DFT results

- Au2NiRhO4 (R-3m), 2 + 2 superlattice: DFT-r2SCAN net moment 0.13 μB per atom
- Ga2V4O9 (C2/c): r2SCAN+U net moment 0.00 μB per atom
- FeIr (R-3m): DFT-r2SCAN net moment 0.00 μB per atom
- TaNbMo2C2N2 (Pmm2): DFT-r2SCAN net moment 0.00 μB per atom
- RaUS3 (Pnma): r2SCAN+rVV10 net moment 0.40 μB per atom
- CdZnTe2 (I-42d): HSEsol net moment 0.00 μB per atom
- Ir2CoAl3 (P4/mmm): DFT-PBEsol net moment 0.05 μB per atom
- VMnRuAl (F-43m): DFT-r2SCAN net moment 0.25 μB per atom
- (010)-oriented FeTi2Si2 surface (C2/m), 7.5 Å film: DFT-PBEsol net moment 0.16 μB per atom
- ZrTiMn2Co2 (Imm2), 1 + 1 superlattice: WC net moment 0.31 μB per atom
- MgVO3 (Pnma): r2SCAN+U net moment 0.00 μB per atom
- Zn2GeSiN4 (P21): DFT-HSE06 net moment 0.00 μB per atom
- cubic Ti2C: DFT-r2SCAN net moment 0.00 μB per atom
- FrCoAmS3 (Cmcm): r2SCAN+rVV10 net moment 0.00 μB per atom
- MoCo2 (Immm), +3% biaxial strain in the (001) plane, other dimensions held: DFT-PBEsol net moment 0.44 μB per atom
- HgGe2Bi2 (I4/mmm): r2SCAN+rVV10 net moment 0.00 μB per atom
- RaFe2S3 (Amm2): DFT-r2SCAN net moment 0.00 μB per atom
- FeTi4(PO4)6 (P-1): r2SCAN+U net moment 0.11 μB per atom
- Ti5Te6Se2 (C2/m), on the lattice of Hf5Te6Se2: DFT-PBEsol net moment 0.10 μB per atom
- Fe3Cr2P6TeO24 (R3): r2SCAN+U net moment 0.00 μB per atom
- Rh5Co (P-3m1): PBEsol+SOC net moment 0.31 μB per atom
- CrSbO4 (Cmmm): r2SCAN+U net moment 0.00 μB per atom
- Zr2MoPd (Fm-3m): DFT-r2SCAN net moment 0.00 μB per atom
- CuHgZnInTe4 (I-4): DFT-r2SCAN net moment 0.00 μB per atom